- K3NaTeSeO8 (P3m1): r²SCAN+rVV10 (remark: doubtful: the cell and its end members may not have kept one structure) enthalpy of mixing ΔH_mix from the P-3m1 end members K3NaSe2O8 and K3NaTe2O8 6.130 meV per atom